CaIrO3-type sodium nickel fluoride; r2SCAN+U; E_above_hull 14 meV atom⁻¹; mass density 4.18 g/cc
ordered CaIn$_{0.75}$Ga$_{0.25}$ (P4/mmm, #123); DFT (r2SCAN); unscreened intraband plasma energy 5.98 eV; lowest unscreened intraband plasma energy over electric-field directions 5.68 eV; energy of the lowest plasmon mode 10.89 eV; plasmonic figure of merit −ε′/ε″ at 633 nm 1.0; total solar absorptance of an opaque surface 32 %; luminous transmittance T$_{lum}$ for a 10 nm thin film 41 %
TaW3 (Immm); DFT (r2SCAN); modulus of rigidity 131 GPa; elastic modulus 341 GPa
UIrSn (P-62m); DFT (r2SCAN); computed fundamental gap including spin–orbit effects 0.00 eV
Sr2IBr3 (R-3m); r2SCAN+rVV10; E_above_hull 66 meV atom⁻¹; energy of cohesion 3.88 eV per atom; mass density 3.87 g/cc; ΔH$_f$ (incl. SOC) -2.245 eV per atom
Li$_4$Sc$_3$NpSe$_8$ (R-3m, #166); DFT (r2SCAN); E_above_hull 22 meV atom⁻¹; energy of cohesion 4.48 eV per atom; mass density 4.94 g/cc; ΔH$_f$ (incl. SOC) -1.771 eV per atom
FeCo (C2/m, #12); DFT (r2SCAN); ħω_p 6.96 eV; root-mean-square Fermi velocity 6.58 ×10⁵ m/s; bulk resistivity × electron mean free path 8.37 ×10⁻¹⁶ Ω m²; smallest principal plasma frequency 6.88 eV; ω$_p$,max 7.11 eV; ρλ product along the best axis 7.91 ×10⁻¹⁶ Ω m²
MnRh$_2$Zn (Fm-3m, #225); r2SCAN with spin–orbit coupling; magnetocrystalline anisotropy K 2.16 MJ/m³; magnetocrystalline anisotropy (MCA) 0.73 meV per magnetic atom
MgCoPI (Pmm2); DFT (PBEsol) (remark: doubtful: it relaxed to a cell whose proportions differ from the given one's by over 8%); V/N 23.7 Å3/atom
La$_6$Ir$_3$Ag (P2$_1$/m, #11); DFT (r2SCAN); E$_f$ -0.65 eV per atom
WPd$_4$ (I4/m, #87); MACE-MPA-0 (machine-learned potential); polycrystalline shear modulus in the Voigt-Reuss-Hill approximation 84.97 GPa; Hill Young's modulus E$_H$ 225.0 GPa; c$_{11}$ 296.2 GPa; c$_{12}$ 148.8 GPa; c$_{13}$ 187.1 GPa; c$_{33}$ 278.3 GPa
Fr$_2$ZnS$_2$ (Ibam, #72); r2SCAN+rVV10; NN Zn–S separation 2.39 Å; NN Fr–S separation 3.52 Å
Sr$_2$Au$_4$InSi$_3$ (P-4m2, #115); DFT (r2SCAN); spectral extent of optical hyperbolicity 0.00 eV; mean imaginary dielectric constant ε₂ due to interband transitions at wavelengths of 800 to 2500 nm 22
Ti3InO (Cmcm); DFT (r2SCAN); phonon cutoff frequency 554 cm⁻¹; average phonon frequency 254 cm⁻¹; θ$_D$ (from mean phonon frequency) 487 K; max. phononic bandgap width 108 cm⁻¹; ZPE 47.2 meV atom⁻¹; isochoric specific heat capacity (298 K) 0.394 J/(g K)
CaEu$_2$UO$_6$ (P2$_1$/c, #14); DFT (r2SCAN); net magnetization 1.10 T; spin polarization at E$_F$ 100 %
PtNi$_2$ (Cmcm, #63); EAM (force field); minimum optical phonon frequency ω$_{min}$ at the Γ point (imaginary modes negative) 101.0 cm⁻¹
LuAsSe (Pnma, #62); DFT (r2SCAN); number of electrons in occupied 4p states per Se atom 4.6; barycentre of the filled part of the Se 4p band referenced to the Fermi energy -2.95 eV
GeBi$_4$Te$_7$ (P-3m1, #164), applied [1-100]–[0001] shear of +4.5%; r2SCAN+rVV10; ΔE vs. the undeformed cell 5.371 meV atom⁻¹; shearing stress (τ) 1.172 GPa
TaMo$_7$ (P4/mmm, #123); DFT (PBEsol); minimum optical phonon frequency ω$_{min}$ at the Γ point (imaginary modes negative) 136.4 cm⁻¹
Pd$_4$Ag$_3$Ga (I4/mmm, #139); DFT (r2SCAN); imaginary part of the interband dielectric function at 3 eV 9.1; imaginary part of the interband dielectric function at 5 eV 4.9
K$_2$GaCoO$_4$ (Pm, #6); PBEsol+DMFT; max. long-lived d moment (PM state) 2.012 μ_B; maximum short-time (τ = 0) d-shell moment 2.197 μ_B
Mg3Ag4Ga (Immm); DFT (r2SCAN); ρλ along the worst axis 12.2 ×10⁻¹⁶ Ω m²
Ru$_3$Be$_{17}$ (Im-3, #204); DFT (r2SCAN); number of electrons in occupied 4d states per Ru atom 7.2; barycentre of the filled part of the Ru 4d band referenced to the Fermi energy -2.69 eV
ordered Hf$_{0.5}$Zr$_{0.5}$O$_2$ (I4$_1$md, #109); DFT (r2SCAN); E_above_hull 52 meV atom⁻¹; energy of cohesion 7.62 eV per atom; mass density 7.27 g/cc; ΔH$_f$ (incl. SOC) -3.718 eV per atom